Computed values

We ran MACE-MPA-0 (machine-learned potential) on rock-salt CdTe and found that its conventional cell volume (8 atoms) is 231.9 Å³. We ran DFT-r2SCAN on InGaAlN3 [P21, #4] and found that its conventional cell volume is 147.1 Å³ and its number of formula units Z is 2. When Ta3Ru [Fm-3m, #225] is calculated with PET-MAD-S 1.6 (machine-learned potential), the conventional cell volume is 266.1 Å³ and the number of formula units Z is 4. When CoNiC2 [P4/mmm] is calculated with MACE-MPA-0 (machine-learned potential), the conventional cell volume is 31.06 Å³ and the number of atoms in the cell is 4.